First-principles data

At the HSE level, Zn₂MgP₂ (P-3m1, trigonal) shows a unit cell volume (Z = 1) of 87.39 Å³ and a volume per atom of 17.48 Å³.

At the PET-OMAD-S+D3(BJ) (machine-learned potential) level, PtZrS₄ (P2/c, monoclinic) shows a cell volume of 224.0 Å³ and a number of atoms in the cell of 12.

According to r²SCAN, Sm3TaO7 (C2221) has a volume of the unit cell of 621.7 Å³ and a number of formula units Z of 4.

According to r²SCAN, TlTi₂C MAX phase has a cell volume (Z = 2) of 122.2 Å³ and a volume per atom of 15.27 Å³.

According to GGA-PBE, SnPb₂F₆ (Cmcm, orthorhombic) has a cell volume (36 atoms) of 679.7 Å³.

At the GGA-PBEsol level, Pb2CN2Br2 (C2/m) shows a unit-cell volume (Z = 2) of 315.5 Å³.

At the vdW-DF3-opt2 level, Nb₆Ti₂Zr (Fmmm, orthorhombic) shows a cell volume V of 648.5 Å³ and a number of formula units Z of 4.

According to SCAN, SnAlNaTe₄ (I-4, tetragonal) has a unit cell volume (Z = 2) of 518.1 Å³ and a volume per atom of 37.00 Å³.

At the r²SCAN level, Be₂Pt₃Nd (P6/mmm, hexagonal) shows a volume of the unit cell (Z = 1) of 92.04 Å³.

At the MACE-MPA-0 (machine-learned potential) level, SiO₂ (silicon dioxide) (P1, triclinic) shows a cell volume V of 210.5 Å³ and a number of atoms in the cell of 12.

At the r2SCAN+rVV10 level, SiSe (silicon monoselenide) (Pmma, orthorhombic) shows a unit cell volume of 106.0 Å³, a number of formula units Z of 2 and a volume per atom of 26.50 Å³.

At the SevenNet-l3i5 (machine-learned potential) level, MgK₂H₂F₂ (I4/mmm, tetragonal) shows a cell volume of 235.4 Å³, a number of formula units Z of 2 and a volume per atom of 16.81 Å³.

According to r²SCAN, MnCo₃Fe₄ (Pmmm, orthorhombic) has a unit cell volume (8 atoms) of 93.19 Å³.

According to vdW-DF2, Heusler InPd₂Sc (Fm-3m, cubic) has a unit cell volume (16 atoms) of 312.7 Å³ and a volume per atom of 19.54 Å³.

At the GGA-PBE level, hafnon (hafnium orthosilicate) shows a unit cell volume (Z = 4) of 261.6 Å³.

At the r²SCAN level, AlGaAgCuTe₄ (C2, monoclinic) shows a conventional cell volume (16 atoms) of 463.1 Å³ and a volume per atom of 28.95 Å³.

At the r²SCAN level, AgCs₂Br₇ (I4/mmm, tetragonal) shows a unit cell volume of 740.6 Å³, a number of formula units Z of 2 and a volume per atom of 37.03 Å³.

At the r²SCAN level, Zn₅Pt₄Ge₃ (P-43m, cubic) shows a cell volume of 206.8 Å³ and a number of atoms in the cell of 12.

According to SevenNet-l3i5 (machine-learned potential), AlScN₂ (Pmmn, orthorhombic) has a unit cell volume of 80.29 Å³ and a number of formula units Z of 2.

At the r²SCAN level, Ge₃Sb₂Se₂STe₃ (Cm, monoclinic) shows a cell volume (22 atoms) of 635.6 Å³.

At the GGA-PBEsol level, delta-Ni₃Nb shows a cell volume V (Z = 2) of 95.28 Å³ and a volume per atom of 11.91 Å³.

At the r²SCAN level, PtTmAs (P6₃/mmc, hexagonal) shows a volume of the unit cell of 233.4 Å³, a number of atoms in the cell of 12 and a volume per atom of 19.45 Å³.

At the GGA-PBEsol level, ordered Ga₀.₅Al₀.₅As (Cm, monoclinic) shows a unit cell volume (16 atoms) of 368.0 Å³.

According to r²SCAN, Ga₃Fe₅Ge₂ (P4/mmm, tetragonal) has a unit cell volume of 134.3 Å³ and a number of formula units Z of 1.

According to rigid-ion Morse (force field), TiSiO4 (Cmmm) has a conventional cell volume of 112.4 Å³, a number of formula units Z of 2 and a volume per atom of 9.369 Å³.

According to r2SCAN+U, Mg21V2O24 (P2/m) has a unit cell volume of 444.1 Å³ and a number of atoms in the cell of 47.

According to r2SCAN+rVV10, Bi3Mg6InAl2Te6 (P31m) has a volume of the unit cell of 603.2 Å³ and a number of atoms in the cell of 18.

According to HSE, In₃BP₃Sb (Amm2, orthorhombic) has a cell volume V of 377.7 Å³ and a number of atoms in the cell of 16.

At the GGA-PBEsol level, Rb2AgCoCl6 (P-3m1) shows a unit cell volume of 265.4 Å³ and a number of formula units Z of 1.

At the r2SCAN+D3(BJ) level, HgCdTe₂ (P3m1, trigonal) shows a volume of the conventional unit cell of 138.7 Å³, a number of formula units Z of 1 and a volume per atom of 34.69 Å³.

At the PBE+D3 level, Au₂Ba (P6/mmm, hexagonal) shows a unit cell volume of 82.97 Å³ and a number of formula units Z of 1.

At the HSE level, Zn₂MgSr (Amm2, orthorhombic) shows a unit-cell volume of 204.0 Å³, a number of atoms in the cell of 8 and a volume per atom of 25.50 Å³.